r²SCAN+rVV10 run on Ni(001)–SrMoO4(112) interface finished: interface spacing = 1.44 Å
r²SCAN+rVV10 run on CuAu(101)–Sc2O3(110) interface finished: interface spacing = 2.07 Å
r²SCAN+rVV10 run on Ta(110) on Pt-ended PtCoO2(0001) (delafossite structure) finished: interface spacing = 2.18 Å
r²SCAN+rVV10 run on Ni(111) on ZrO2(111) (baddeleyite structure) finished: interface spacing = 1.57 Å
r²SCAN+rVV10 run on TiN(001)–OsO2(110) interface finished: interface spacing = 1.58 Å
r²SCAN+rVV10 run on Re(0001)–corundum-structured Al2O3(01−12) interface finished: interface spacing = 2.18 Å
r²SCAN+rVV10 run on Bi(0001)–rutile-structured SiO2(110) interface finished: interface spacing = 2.57 Å
r²SCAN+rVV10 run on CuZn(110)–TeO2(101) interface finished: interface spacing = 1.58 Å
r²SCAN+rVV10 run on Sn(100) on In2O3(110) (bixbyite structure) finished: interface spacing = 2.25 Å
r²SCAN+rVV10 run on Al3Sc(111) on HfGeO4(001) (scheelite structure) finished: interface spacing = 1.11 Å
r²SCAN+rVV10 run on Ta(110)–LiTaO3(10−10) interface finished: interface spacing = 1.29 Å
r²SCAN+rVV10 run on Mo(110)–YF3(111) interface finished: interface spacing = 2.18 Å